Simulation summary

G0W0+BSE run on Al3NO7 (space group R3m) finished: binding energy of the lowest direct exciton = 3.089 eV, energy of the lowest bright exciton = 4.921 eV, refractive index at 589 nm with excitons = 1.641
HSE06+BSE run on Ag2TeBr6 (space group R-3) finished: binding energy of the lowest direct exciton = 0.722 eV, energy of the lowest bright exciton = 2.387 eV
HSE06+BSE run on ZrCl4 (space group I-42m), at 2 GPa finished: binding energy of the lowest direct exciton = 1.856 eV, energy of the lowest bright exciton = 3.935 eV, refractive index at 589 nm with excitons = 1.962
HSE06+BSE run on MgLa2ZrO6 (space group R-3) (remark: doubtful) finished: binding energy of the lowest direct exciton = 0.695 eV, energy of the lowest bright exciton = 5.527 eV, onset of strong absorption (10 per μm) = 5.535 eV, reflectance at 589 nm = 13.37 %, refractive index at 589 nm = 2.153
HSE06+BSE run on Ta2O5 (space group Cmmm) finished: binding energy of the lowest direct exciton = 0.452 eV, refractive index at 589 nm with excitons = 2.336; vs observed: Ta2O5 (phase not stated): refractive index = 2.24 (single crystal, at 514.5 nm)
HSE06+BSE run on YGaF6 (space group Fm-3m), -2% biaxial strain in the (001) plane finished: binding energy of the lowest direct exciton = 2.107 eV, energy of the lowest bright exciton = 7.474 eV, refractive index at 589 nm with excitons = 1.486
HSE06+BSE run on ScAlO3 (space group P21/m), +3% biaxial strain in the (100) plane, other dimensions held finished: binding energy of the lowest direct exciton = 1.373 eV, energy of the lowest bright exciton = 5.254 eV, refractive index at 589 nm with excitons = 1.941
HSE06+BSE run on LuAlWO6 (space group P312) (remark: doubtful) finished: binding energy of the lowest direct exciton = 0.783 eV, energy of the lowest bright exciton = 3.807 eV, refractive index at 589 nm with excitons = 2.247
HSE06+BSE run on HgB2C8N8 (space group P-3m1), at 1.5 GPa finished: binding energy of the lowest direct exciton = 1.770 eV, energy of the lowest bright exciton = 5.511 eV, refractive index at 589 nm with excitons = 1.669
G0W0+BSE run on Ca3Ti2O7 (space group I4/mmm) finished: binding energy of the lowest direct exciton = 0.431 eV, energy of the lowest bright exciton = 3.662 eV, refractive index at 589 nm with excitons = 2.248; vs observed: Ca3Ti2O7 (Cmc21): refractive index = 2.22 (at 589 nm, greatest principal value, annealed at 1200 C)
HSE06+BSE run on CsNaSeF6 (space group P312), +1% biaxial strain in the (0001) plane finished: binding energy of the lowest direct exciton = 2.428 eV, energy of the lowest bright exciton = 3.401 eV, refractive index at 589 nm with excitons = 1.628
HSE06+BSE run on RaAs2O6 (space group P-31m) finished: binding energy of the lowest direct exciton = 0.820 eV, refractive index at 589 nm with excitons = 1.874
G0W0+BSE run on Sr2ScNbO6 (space group I4/m) finished: binding energy of the lowest direct exciton = 0.772 eV, refractive index at 589 nm with excitons = 2.154
G0W0+BSE run on C8H26Al2N4 (space group P-1), at 1.5 GPa finished: binding energy of the lowest direct exciton = 0.974 eV, energy of the lowest bright exciton = 5.375 eV, refractive index at 589 nm with excitons = 1.702
HSE06+BSE run on AlNbO4 (space group Pnc2) finished: binding energy of the lowest direct exciton = 0.879 eV, energy of the lowest bright exciton = 3.993 eV, refractive index at 589 nm with excitons = 2.300
HSE06+BSE run on Li3CrH6 (space group C2/m) finished: binding energy of the lowest direct exciton = 1.738 eV, energy of the lowest bright exciton = 3.162 eV
HSE06+BSE run on LaFCl2 (space group R3m), at 8 GPa (remark: doubtful) finished: binding energy of the lowest direct exciton = 0.932 eV, energy of the lowest bright exciton = 4.907 eV, refractive index at 589 nm with excitons = 2.015
G0W0+BSE run on double perovskite Cs2NaYI6 (space group Fm-3m) finished: binding energy of the lowest direct exciton = 1.053 eV, refractive index at 589 nm with excitons = 1.938
HSE06+BSE run on double perovskite NaBa2O6I finished: binding energy of the lowest direct exciton = 1.116 eV, refractive index at 589 nm with excitons = 1.914
HSE06+BSE run on Li2TaBiO6 (space group R3), +1.5% shear strain between [0001] and [11-20] finished: binding energy of the lowest direct exciton = 0.452 eV, reflectance at 589 nm = 19.03 %, refractive index at 589 nm = 2.548
HSE06+BSE run on RbLiGeF6 (space group P312), +3% biaxial strain in the (11-20) plane finished: binding energy of the lowest direct exciton = 3.207 eV, energy of the lowest bright exciton = 6.178 eV, onset of strong absorption (10 per μm) = 6.017 eV, reflectance at 589 nm = 3.168 %, refractive index at 589 nm = 1.433
G0W0+BSE run on nordenskiöldine (CaB2SnO6) finished: binding energy of the lowest direct exciton = 0.825 eV, energy of the lowest bright exciton = 6.260 eV, refractive index at 589 nm with excitons = 1.806; vs observed: refractive index = 1.778 (nordenskiöldine, dolomite type, at 589 nm, in the basal plane, natural mineral)
HSE06+BSE run on CNAS (Ca3Al3Si2NbO14) finished: binding energy of the lowest direct exciton = 1.613 eV, energy of the lowest bright exciton = 4.041 eV, refractive index at 589 nm with excitons = 1.876
HSE06+BSE run on Sc2LuAlO6 (space group R-3) (remark: doubtful) finished: binding energy of the lowest direct exciton = 0.883 eV, energy of the lowest bright exciton = 5.530 eV, refractive index at 589 nm with excitons = 2.079
HSE06+BSE run on C10H12N2O4 (space group P-1) finished: binding energy of the lowest direct exciton = 1.921 eV, energy of the lowest bright exciton = 4.292 eV, refractive index at 589 nm with excitons = 1.816
HSE06+BSE run on Ca2TeF2 (space group I4/mmm) finished: binding energy of the lowest direct exciton = 0.496 eV, refractive index at 589 nm with excitons = 2.639
HSE06+BSE run on KAgC2N2 (space group R-3m), -3% uniaxial strain along [1-100] finished: binding energy of the lowest direct exciton = 1.594 eV, energy of the lowest bright exciton = 3.079 eV, refractive index at 589 nm with excitons = 1.822; vs observed: unstrained KAgC2N2 (P-31c): refractive index = 1.625 (single crystal, at 589 nm, along c, 298 K)
HSE06+BSE run on UO2H2 (space group R-3m) (remark: doubtful) finished: binding energy of the lowest direct exciton = 2.636 eV, energy of the lowest bright exciton = 3.115 eV
G0W0+BSE run on Sr2MoO5 (space group I4mm), on the lattice of Ba2MoO5 finished: binding energy of the lowest direct exciton = 2.258 eV, energy of the lowest bright exciton = 3.130 eV, refractive index at 589 nm with excitons = 1.833
HSE06+BSE run on HfZrO4 (space group Pc), +0.5% biaxial strain in the (001) plane finished: binding energy of the lowest direct exciton = 0.604 eV, energy of the lowest bright exciton = 5.226 eV, refractive index at 589 nm with excitons = 2.301
G0W0+BSE run on MgCN2 (space group R-3m) finished: binding energy of the lowest direct exciton = 1.479 eV, refractive index at 589 nm with excitons = 1.806
HSE06+BSE run on CS2 (space group P42/mnm), at 1.5 GPa finished: binding energy of the lowest direct exciton = 1.469 eV, energy of the lowest bright exciton = 2.055 eV